First-principles data

## orthorhombic NbCo3 (Pmmn)
PBEsol+DMFT results
electronic heat capacity coefficient γ: 24.072 mJ/(mol K²)